DFT results

Within r2SCAN, BeZnSe2 (Pmn21) is found to have a calculated smallest direct band-gap energy E_g,dir of 2.91 eV.
CuTl2GeBr5 (Cmc21) was studied in r²SCAN+rVV10, where its absolute value of the nuclear quadrupole coupling constant of germanium equals 21.5 MHz and its Ge NQR frequency ν_NQR (highest line) equals 3.57 MHz.
WLuO4 (P2/c) was studied in BEEF-vdW, where its calculated band gap equals 0.00 eV.
Within r2SCAN, Al5InMn3 (P4/nmm) is found to have a maximum local magnetic moment of 3.58 μB, a saturation magnetisation μ_0M_s of 0.31 T, an absolute value of the spin polarization at E_F of 29 % and an energy of the lowest non-ferromagnetic order relative to the ferromagnetic state of -69 meV per magnetic atom.
VAl3Mg2S8 (R-3m) was studied in r2SCAN, where its V_zz at the Mg nucleus equals 0.121 ×10²¹ V/m², its (V_xx − V_yy)/V_zz at the Mg site equals 0.43, its absolute value of the nuclear quadrupole coupling constant of magnesium equals 0.584 MHz, its Mg NQR frequency ν_NQR (highest line) equals 0.170 MHz, its V_zz at the Al nucleus equals -0.40 ×10²¹ V/m² and its (V_xx − V_yy)/V_zz at the Al site equals 0.66.
Within r2SCAN, HgCu2SiSe2S2 (Fmm2) (at 300 K) is found to have a 50% thermal conductivity accumulation frequency at 100 nm grain size of 47 1/cm and a 90% thermal conductivity accumulation frequency at 100 nm grain size of 98 1/cm.
ordered CdBe2S1.5Se1.5 (P3m1) was studied in PBEsol, where its min. optical phonon freq. at Γ (imag. as negative) equals 34.10 1/cm.
HgCs (010) (P-1) (terminated by Cs over Hg) was studied in r2SCAN, where its perpendicular relaxation of the outermost cesium atoms away from the slab's central plane equals 0.01 Å.